First-principles data

formula	space group	functional	remark	result
EuFeC4	Pbam	PBE+U	-	volume of the conventional unit cell (24 atoms) 254.6 Å³; volume per atom 10.61 Å³
HfPt2Te6	R-3	vdW-DF3-opt2	doubtful: it relaxed to a cell whose proportions differ from the given one's by over 8%	unit cell volume (hexagonal axes) 747.8 Å³; number of formula units Z 3; volume per atom 27.70 Å³
YbNiIn2	Cmcm	DFT (PBEsol)	-	unit cell volume 1620 Å³; number of atoms in the cell 80
NaMg3ZnPAs2	Pmm2	DFT (r2SCAN)	-	unit-cell volume (Z = 1) 181.4 Å³